Calculated properties

Experimentally, CuAlTe2 (chalcopyrite, I-42d) at ambient pressure has a thermal conductivity of 0.0325 W/(cm K) and a thermal conductivity of 0.032 W/(cm K). PET-OMAD-S (machine-learned potential) gives tetragonal copper aluminium ditelluride (I-42d, No. 122) (1 GPa) a mean lattice thermal conductivity at 300 K of 10.10 W/(m K), a lattice thermal conductivity across the c axis at 300 K of 10.28 W/(m K), a lattice thermal conductivity along the c axis at 300 K of 9.736 W/(m K) and a mean lattice thermal conductivity at 300 K with a single isotope of each element of 10.30 W/(m K).

PET-MAD-S 1.6 (machine-learned potential) predicts that orthorhombic Al2 In1 N3 (Imm2, No. 44) (+3.6% isotropic strain within the (001) plane) has a mean lattice thermal conductivity at 300 K of 63.63 W/(m K) and a mean lattice thermal conductivity at 300 K with a single isotope of each element of 63.89 W/(m K).

PET-MAD-S 1.6 (machine-learned potential) gives chalcopyrite CuAlS2 (I-42d) (at 2 GPa) a mean lattice thermal conductivity at 300 K of 5.785 W/(m K), a lattice thermal conductivity across the c axis at 300 K of 5.801 W/(m K), a lattice thermal conductivity along the c axis at 300 K of 5.753 W/(m K) and a mean lattice thermal conductivity at 300 K with a single isotope of each element of 5.809 W/(m K).

PET-MAD-S 1.6 (machine-learned potential) predicts that rhombohedral Al2 As1 Sb1 (R3m, No. 160) (uniaxial [11-20] strain of +1%) has a mean lattice thermal conductivity at 300 K of 37.87 W/(m K), a lattice thermal conductivity across the c axis at 300 K of 40.55 W/(m K), a lattice thermal conductivity along the c axis at 300 K of 32.52 W/(m K) and a mean lattice thermal conductivity at 300 K with a single isotope of each element of 38.55 W/(m K).

DFT (PBEsol) predicts that Ga2SbAs (P3m1) (3 + 3 superlattice) has a mean lattice thermal conductivity at 300 K of 15.44 W/(m K), a lattice thermal conductivity across the c axis at 300 K of 17.56 W/(m K), a lattice thermal conductivity along the c axis at 300 K of 11.21 W/(m K) and a mean lattice thermal conductivity at 300 K with a single isotope of each element of 15.70 W/(m K).

DFT (r2SCAN) predicts that Hg2Zn3S4Se (R3m) (remark: doubtful) has a mean lattice thermal conductivity at 300 K of 1.162 W/(m K), a lattice thermal conductivity along the c axis at 300 K of 0.307 W/(m K) and a mean lattice thermal conductivity at 300 K with a single isotope of each element of 1.186 W/(m K).

PET-MAD-S 1.6 (machine-learned potential) predicts that tetragonal As5 Ga6 P1 (P-4m2, No. 115) has a mean lattice thermal conductivity at 300 K of 28.37 W/(m K), a lattice thermal conductivity across the c axis at 300 K of 31.23 W/(m K), a lattice thermal conductivity along the c axis at 300 K of 22.64 W/(m K) and a mean lattice thermal conductivity at 300 K with a single isotope of each element of 28.91 W/(m K).